hexagonal K3Bi in P63/mmc by r2SCAN+rVV10 → cell volume 353.0 Å³, number of formula units Z 2
Ni₂PdB in Cmcm by PBEsol → conventional cell volume (Z = 4) 162.3 Å³
Ni6PtCu2 in C2/m by r²SCAN → conventional cell volume 203.8 Å³, number of atoms in the cell 18
La₂N₂S in C2/m by r²SCAN → unit cell volume (Z = 2) 190.9 Å³
Zn₁₀Cs₂P₃Br₁₃ in Cm by r2SCAN+rVV10 → cell volume (56 atoms) 1593 Å³
CdHf₃C₂ in P6₃/mmc by r²SCAN → unit cell volume 190.1 Å³, number of formula units Z 2
MgY3Ir2RhZn2 in Amm2 by PET-MAD-S 1.6 (machine-learned potential) → conventional cell volume 347.8 Å³, number of formula units Z 2
AlMg in Fd-3m by PET-OMAD-S (machine-learned potential) → unit cell volume 605.7 Å³, number of atoms in the cell 32, volume per atom 18.93 Å³
Au₃Pt₂Sr in P6/mmm by r²SCAN → unit cell volume (Z = 1) 121.5 Å³, volume per atom 20.25 Å³
Ti₃HfO₅ in Cm by r2SCAN+U → cell volume 427.0 Å³, number of atoms in the cell 36, volume per atom 11.86 Å³
SrYHg2 in Fm-3m by r²SCAN → cell volume V 445.4 Å³, number of atoms in the cell 16, volume per atom 27.84 Å³
PbCaZrRuO6 in F-43m by PBEsol → unit cell volume 512.9 Å³, number of atoms in the cell 40, volume per atom 12.82 Å³
Pt₃P₄ in R-3m by r2SCAN+rVV10 → volume of the conventional unit cell (hexagonal axes) 341.2 Å³, number of atoms in the cell 21
PdIr₂PtGe₂Si₂ in Pm by MACE-MPA-0 (machine-learned potential) → conventional cell volume 123.9 Å³, number of formula units Z 1
barium chloride (BaCl₂) in Pnma by PET-OMAD-S+D3(BJ) (machine-learned potential) → volume of the unit cell 326.8 Å³, number of atoms in the cell 12, volume per atom 27.24 Å³
AlMo in Pm-3m by HSE06 → volume of the unit cell 29.73 Å³, number of atoms in the cell 2, volume per atom 14.87 Å³
LaMn2Ge2 in I4/mmm by r²SCAN → cell volume V (Z = 2) 197.7 Å³, volume per atom 19.77 Å³
fcc silver by HSE06 → cell volume V 70.91 Å³, number of atoms in the cell 4
In₉Au₃Sr₂Ba in Fmm2 by PBEsol → volume of the conventional unit cell 1569 Å³, number of atoms in the cell 60
BeBa₂As₂ in Ibam by r²SCAN → volume of the conventional unit cell 577.2 Å³, number of formula units Z 4
GaInZn₂Ag₄ in Cmmm by PBEsol → unit cell volume 265.2 Å³, number of formula units Z 2, volume per atom 16.57 Å³
Co₁₆Ru₃FeZr₄ in P-43m by PBEsol → unit cell volume (Z = 1) 297.5 Å³
rhombohedral antimony selenide by PBEsol+D3(BJ) → unit-cell volume (hexagonal axes) 371.8 Å³, number of atoms in the cell 15
Nb₃WS₇Te in Pm by rev-vdW-DF2 → unit-cell volume (12 atoms) 239.9 Å³
L21 SnFeRu₂ by PBEsol → unit-cell volume (Z = 4) 232.5 Å³, volume per atom 14.53 Å³
HgSn6As18 in R-3m by r2SCAN+rVV10 → unit cell volume (hexagonal axes) 1908 Å³, number of atoms in the cell 75
GaAgHf₄N₂ in P-6m2 by PBEsol → cell volume 123.4 Å³, number of atoms in the cell 8
fcc copper by vdW-DF-C09 → unit cell volume 45.18 Å³, number of atoms in the cell 4
B4P3Bi in Amm2 by r²SCAN → unit cell volume 218.1 Å³, number of atoms in the cell 16
In₃GaSb₄ in Amm2 by r²SCAN → unit cell volume 538.4 Å³, number of formula units Z 2, volume per atom 33.65 Å³
PuScKCl₆ in P-31c by r2SCAN+U → conventional cell volume 560.7 Å³, number of atoms in the cell 18
beta-oxygen by HSE06+D3(BJ) → volume of the unit cell (hexagonal axes) 129.0 Å³, number of atoms in the cell 6